Calculated properties

According to r2SCAN+rVV10, Na3Ce2AcTe6 (C2/m) has an electron density of states mass of 22 m_e, an effective density of conduction states at 300 K of 2.6e+21 per cm³, a distance to the next conduction band of its spin of 0.00 eV, a hole density of states mass of 31 m_e, an effective density of valence states at 300 K of 4.4e+21 per cm³ and a distance to the next valence band of its spin of 0.78 eV. According to r²SCAN, La4MgSi3O13 (P6_3) has a rms displacement at 298 K (O, c) of 0.092 Å and a rms displacement at 298 K (O, perpendicular to c) of 0.092 Å. At the PET-MAD-S 1.6+D3(BJ) (machine-learned potential) level, Hf3S5Se (Cm) shows a bulk modulus of 34 GPa. According to r²SCAN, Na4Tb3PuS8 (R-3m) has a net moment without 4f moments of 0.00 μB per formula unit. According to HSE, AgAsS (Pnma) has a net magnetic moment of 0.00 μB/atom. According to r²SCAN, V3Ru2 (P4/mmm) (remark: metallic, and in good metals electrons carry most of the heat) has a bulk over shear modulus of 2.52, a longitudinal sound speed of 6.53 km/s, a transverse sound speed of 3.32 km/s, a mean sound speed of 3.72 km/s, a Debye temperature of 468 K and a minimum lattice thermal conductivity of 1.3 W/(m K). According to r2SCAN+rVV10 shifted to the HSE06 gap, La6Ge3Se14 (P3) has a refractive index at 589 nm (across c) of 3.18 and a refractive index at 589 nm (along c) of 3.24. At the HSE level, the (01-12) facet of boron subphosphide (B6P) (R-3m) (top layer B, then 2 B, from the bulk band edges) shows a surface ionization energy of 6.44 eV. According to GLLB-SC, MgGa2Se2Te2 (P1) has a computed band gap of 2.73 eV. At the r²SCAN level, In4Te3 (Pnnm) (-1.5% biaxial strain in the (100) plane) shows an energy relative to the unstrained cell of 3.233 meV/atom and a mean in-plane stress, positive in tension of -1.032 GPa. According to GGA-PBEsol, Y2Mn3RuSi4 (P-4m2) has a transverse speed of sound in a polycrystal of 3.688 km/s and an elastic Debye temperature of 490.4 K. At the r²SCAN level, YAu2Al (R-3m) shows a wavelength (dip in reflectance) of 480 nm and a reflectance (dip in reflectance) of 30 %. At the r²SCAN level, Ti2NiIr (Fmmm) shows a formation energy of -0.66 eV/atom. According to r2SCAN+rVV10 with HSE06 band edges, a Th (111)/4H SiC (0001)A Schottky contact (remark: this method failed a lab check: a barrier's change between two metals on one substrate) has an electron barrier of 1.66 eV and a hole barrier of 1.48 eV. At the r²SCAN level, IrIn3Sn (C2/m) shows a resistivity times mean free path along worst axis of 22.3 ×10⁻¹⁶ Ω m². According to r2SCAN+rVV10, Pnma PtGe(001) on I4/mmm Pr2O2Te(101) has a shortest distance across of 1.83 Å and an interface dipole of 2.29 eV.